Computed values

- Hg3Cd8RuTe8Se4 (Cm): r2SCAN+rVV10 formation energy -0.34 eV/atom